{"formula": "Ga2CuNi2", "sg": "P4/mbm", "xc": "DFT (r2SCAN)", "Fermi-level density of states [per eV per atom]": 0.41}
{"formula": "ZrF", "sg": "R-3m", "xc": "r2SCAN+rVV10", "Fermi-level density of states [per eV per atom]": 0.21}
{"formula": "Y8As4P3S", "sg": "R-3m", "xc": "DFT (r2SCAN)", "Fermi-level density of states [per eV per atom]": 0.14}
{"formula": "Ti2Mn5AlB2", "sg": "P4/mbm", "xc": "DFT (r2SCAN)", "Fermi-level density of states [per eV per atom]": 0.52}
{"formula": "Au8Ag2Y", "sg": "C2/m", "xc": "DFT (r2SCAN)", "Fermi-level density of states [per eV per atom]": 0.27}
{"formula": "LaRh3As", "sg": "I4mm", "xc": "DFT (r2SCAN)", "Fermi-level density of states [per eV per atom]": 0.54}
{"formula": "SrCuZnGa2", "sg": "I-4m2", "xc": "DFT (r2SCAN)", "Fermi-level density of states [per eV per atom]": 0.43}
{"formula": "AlZnMg", "sg": "Imma", "xc": "DFT (r2SCAN)", "Fermi-level density of states [per eV per atom]": 0.36}
{"formula": "ZnPt2Ti2", "sg": "P4/mbm", "xc": "DFT (r2SCAN)", "Fermi-level density of states [per eV per atom]": 0.41}
{"formula": "Rb4ThPu3Se8", "sg": "R-3m", "xc": "r2SCAN+rVV10", "Fermi-level density of states [per eV per atom]": 0.59}
{"formula": "BiGa2In9", "sg": "P4/mmm", "xc": "DFT (r2SCAN)", "Fermi-level density of states [per eV per atom]": 0.45}
{"formula": "Zn17HfMg", "sg": "R3m", "xc": "DFT (r2SCAN)", "Fermi-level density of states [per eV per atom]": 0.21}
{"formula": "WVTa3", "sg": "C2/m", "xc": "DFT (r2SCAN)", "Fermi-level density of states [per eV per atom]": 0.81}
{"formula": "Bi3Pd8Te", "sg": "Cm", "xc": "DFT (r2SCAN)", "Fermi-level density of states [per eV per atom]": 0.50}
{"formula": "AuAgCa2P2", "sg": "P-6m2", "xc": "DFT (r2SCAN)", "Fermi-level density of states [per eV per atom]": 0.012}
{"formula": "RhNi2CaB", "sg": "P4/mmm", "xc": "DFT (r2SCAN)", "Fermi-level density of states [per eV per atom]": 0.10}
{"formula": "Zn5Cu", "sg": "Amm2", "xc": "DFT (r2SCAN)", "Fermi-level density of states [per eV per atom]": 0.18}
{"formula": "Yb3GeO", "sg": "Pnma", "xc": "DFT (r2SCAN)", "Fermi-level density of states [per eV per atom]": 0.29}
{"formula": "MnNiRb2S4", "sg": "Fddd", "xc": "r2SCAN+rVV10", "Fermi-level density of states [per eV per atom]": 0.35}
{"formula": "Hf4SrS8", "sg": "R-3m", "xc": "DFT (r2SCAN)", "Fermi-level density of states [per eV per atom]": 0.32}
{"formula": "Zn2Au4MgSr", "sg": "R-3m", "xc": "DFT (r2SCAN)", "Fermi-level density of states [per eV per atom]": 0.34}
{"formula": "Sn7Fe3", "sg": "Im-3m", "xc": "DFT (r2SCAN)", "Fermi-level density of states [per eV per atom]": 0.62}
{"formula": "HfYN2", "sg": "R-3m", "xc": "DFT (r2SCAN)", "Fermi-level density of states [per eV per atom]": 0.21}
{"formula": "NiYCa", "sg": "Cmcm", "xc": "DFT (r2SCAN)", "Fermi-level density of states [per eV per atom]": 0.71}
{"formula": "Y8CP3Se3", "sg": "R-3m", "xc": "DFT (r2SCAN)", "Fermi-level density of states [per eV per atom]": 0.44}
{"formula": "Dy5Sb3", "sg": "P6_3/mcm", "xc": "r2SCAN+rVV10", "Fermi-level density of states [per eV per atom]": 0.68}
{"formula": "Ca2Ir2In3Al", "sg": "Cm", "xc": "DFT (r2SCAN)", "Fermi-level density of states [per eV per atom]": 0.49}
{"formula": "AlGaTi4O2", "sg": "P-6m2", "xc": "DFT (r2SCAN)", "Fermi-level density of states [per eV per atom]": 0.63}
{"formula": "PtIrMg2", "sg": "P4/mmm", "xc": "DFT (r2SCAN)", "Fermi-level density of states [per eV per atom]": 0.28}
{"formula": "Ta6Fe5Rh", "sg": "Immm", "xc": "DFT (r2SCAN)", "Fermi-level density of states [per eV per atom]": 0.65}
{"formula": "PdPt2Ag4", "sg": "R-3m", "xc": "DFT (r2SCAN)", "Fermi-level density of states [per eV per atom]": 0.40}
{"formula": "Zn6TiSc5", "sg": "Cmmm", "xc": "DFT (r2SCAN)", "Fermi-level density of states [per eV per atom]": 0.65}